At the r²SCAN level, CoTi2WN5 (Cm) shows a density ρ of 7.40 g/cm³, a cohesive energy per atom of 6.08 eV atom⁻¹ and a N(EF) of 0.14 per eV per atom.

According to r2SCAN+rVV10, SrCuBi2 (P4/nmm) has a density ρ of 8.56 g/cm³.

According to r2SCAN+rVV10, a-Zn0.46In0.32Ga0.22O1.27 (remark: a learned potential made the glass) has a density ρ of 5.963 g/cm³, a Young's modulus of elasticity of 101 GPa, an average number of nearest neighbors per cation of 4.70, an average bond distance of 2.033 angstrom and an energy of formation ΔEf of -1.73 eV atom⁻¹.

At the r²SCAN level, MgGa2Se2Te2 (C2) shows a density ρ of 4.701 g/cm³, a mean nearest-neighbour (NN) spacing of 2.513 angstrom, a cell parameter a of 8.369 angstrom, a b-axis length of 11.22 angstrom, a c-axis lattice parameter of 5.942 angstrom and a lattice parameter β (conventional cell) of 133.1 °.

According to r2SCAN+rVV10, Sc2Mg2O (Fd-3m) has a density ρ of 2.48 g/cm³, a signed distance to the hull of all other phases (positive above) of 24 meV atom⁻¹, a cohesive energy per atom of 4.29 eV atom⁻¹ and a N(EF) of 0.49 per eV per atom.

According to r2SCAN+rVV10, TaOCl3 (P2_1/m) has a density ρ of 4.07 g/cm³ and a cohesive energy per atom of 5.05 eV atom⁻¹.

At the r²SCAN level, Pd8P (I4/mmm) (remark: elastically unstable) shows a density ρ of 11.1 g/cm³.

At the PBEsol level, MgSn3 (Pm-3m) shows a density ρ of 6.31 g/cm³, a signed distance to the hull of all other phases (positive above) of 17 meV atom⁻¹ and a N(EF) of 0.37 per eV per atom.

According to r2SCAN+rVV10, Sn3O2F2 (Fdd2) has a density ρ of 5.30 g/cm³, a signed distance to the hull of all other phases (positive above) of 72 meV atom⁻¹ and a cohesive energy per atom of 4.37 eV atom⁻¹.

According to PBEsol, Zr4FeAl2O (P-3m1) has a density ρ of 5.982 g/cm³, a mean nearest-neighbour (NN) spacing of 2.536 angstrom, a cell parameter a of 3.188 angstrom, a c-axis lattice parameter of 15.48 angstrom and a mean bond length between the Zr site and its 3 nearest neighbours of 2.407 angstrom.

According to r²SCAN, a-B40Mo45Si10W5 (remark: a learned potential made the glass) has a density ρ of 8.478 g/cm³, an average atomic coordination of 10.9, an average bond distance of 2.531 angstrom and an energy of formation ΔEf of -0.106 eV atom⁻¹.

At the r²SCAN level, HfTiAl (P-3m1) shows a density ρ of 7.62 g/cm³, a signed distance to the hull of all other phases (positive above) of 71 meV atom⁻¹, a cohesive energy per atom of 5.17 eV atom⁻¹ and a N(EF) of 0.54 per eV per atom.

At the r2SCAN+rVV10 level, amorphous (B2O3)0.568(SiO2)0.305(Li2O)0.127 (remark: a learned potential made the glass) shows a density ρ of 2.068 g/cm³, a Young's modulus of elasticity of 39.293 GPa, an average number of nearest neighbors per cation of 3.406, an average bond distance of 1.539 angstrom and an energy of formation ΔEf of -2.607 eV atom⁻¹.

At the HSE06 level, KMg2BO3Cl2 (R32) shows a density ρ of 1.855 g/cm³, a mean nearest-neighbour (NN) spacing of 1.923 angstrom, a cell parameter a of 4.939 angstrom, a c-axis lattice parameter of 27.64 angstrom and an average bond length from Mg to its 3 closest atoms of 1.949 angstrom.

According to r²SCAN, K3NaCr2O8 (C2/c) has a density ρ of 2.82 g/cm³, a signed distance to the hull of all other phases (positive above) of -11 meV atom⁻¹ and a cohesive energy per atom of 4.52 eV atom⁻¹. When K3NaCr2O8 (hexagonal, P-3m1) is measured, the density is 2.767 g/cm³.

At the r2SCAN+rVV10 level, a-Zr0.47Hf0.29Y0.19Ti0.05O1.905 (remark: a learned potential made the glass) shows a density ρ of 6.62 g/cm³.

At the r2SCAN+rVV10 level, Ga2Si2O7 (C2/c) shows a density ρ of 4.26 g/cm³, a signed distance to the hull of all other phases (positive above) of 23 meV atom⁻¹ and a cohesive energy per atom of 5.86 eV atom⁻¹.

At the r²SCAN level, In4Ga2SbP5 (C2/m) shows a density ρ of 5.876 g/cm³, a mean nearest-neighbour (NN) spacing of 2.632 angstrom, a cell parameter a of 6.684 angstrom, a b-axis length of 11.84 angstrom, a c-axis lattice parameter of 6.664 angstrom and a lattice parameter β (conventional cell) of 110.3 °.

At the r2SCAN+rVV10 level, ZrCl4 (P2/c) shows a density ρ of 2.85 g/cm³, a signed distance to the hull of all other phases (positive above) of -430 meV atom⁻¹ and a cohesive energy per atom of 4.41 eV atom⁻¹. In experiments on it, the density is 2.803 g/cm³ (monoclinic, 288 K) and the cohesive energy is 4.28 eV per atom (heats of formation).

According to r2SCAN+rVV10, a-Hf0.79Zr0.11Lu0.1O1.95 (remark: a learned potential made the glass) has a density ρ of 9.05 g/cm³.

According to r2SCAN+rVV10, ScSbF6 (Imm2) has a density ρ of 3.81 g/cm³, a signed distance to the hull of all other phases (positive above) of 47 meV atom⁻¹ and a cohesive energy per atom of 4.89 eV atom⁻¹.

According to r²SCAN, Mn3Fe4Co8Ni (Pm-3m) has a density ρ of 8.33 g/cm³, a signed distance to the hull of all other phases (positive above) of 43 meV atom⁻¹, a cohesive energy per atom of 4.60 eV atom⁻¹ and a N(EF) of 0.34 per eV per atom.

According to PBEsol, Li2Se2AsPS2 (Pm) (1 + 1 superlattice) has a density ρ of 3.714 g/cm³, a mean nearest-neighbour (NN) spacing of 2.343 angstrom, a cell parameter a of 3.775 angstrom, a b-axis length of 3.662 angstrom, a c-axis lattice parameter of 11.07 angstrom and a lattice parameter β (conventional cell) of 93.43 °.

According to r²SCAN, CuAuZn (I4mm) (remark: elastically unstable) has a density ρ of 12.7 g/cm³.

At the r²SCAN level, TaFe2 (Fd-3m) shows a density ρ of 12.07 g/cm³, a mean nearest-neighbour (NN) spacing of 2.563 angstrom, a cell parameter a of 6.854 angstrom and a mean bond length between the Fe site and its 6 nearest neighbours of 2.423 angstrom.

At the r²SCAN level, In2SiO3 (I-42m) shows a density ρ of 5.13 g/cm³, a signed distance to the hull of all other phases (positive above) of 130 meV atom⁻¹, a cohesive energy per atom of 4.91 eV atom⁻¹ and a N(EF) of 0.22 per eV per atom.

According to r²SCAN, Ba2Mg3AgSn4 (P-4m2) has a density ρ of 5.40 g/cm³.

At the r2SCAN+rVV10 level, a-Hf0.65Zr0.35O2 (remark: a learned potential made the glass) shows a density ρ of 7.97 g/cm³.

At the r²SCAN level, Sn23O44 (P2/m) shows a density ρ of 6.71 g/cm³, a signed distance to the hull of all other phases (positive above) of 9 meV atom⁻¹ and a cohesive energy per atom of 4.82 eV atom⁻¹.

According to r2SCAN+rVV10, a-As11S11Se48Te30 has a density ρ of 4.604 g/cm³, an average atomic coordination of 2.197 and an average bond distance of 2.492 angstrom.

According to r²SCAN, Sr2CdSi (Amm2) has a density ρ of 4.112 g/cm³, a mean nearest-neighbour (NN) spacing of 3.051 angstrom, a cell parameter a of 4.549 angstrom, a b-axis length of 4.724 angstrom, a c-axis lattice parameter of 11.87 angstrom and a mean bond length between the Cd site and its 2 nearest neighbours of 2.727 angstrom.

At the r2SCAN+rVV10 level, amorphous Ge50Te35Se15 (remark: a learned potential made the glass) shows a density ρ of 5.323 g/cm³, a Young's modulus of elasticity of 30.021 GPa, an average atomic coordination of 2.993, an average bond distance of 2.643 angstrom and an energy of formation ΔEf of 0.016 eV atom⁻¹.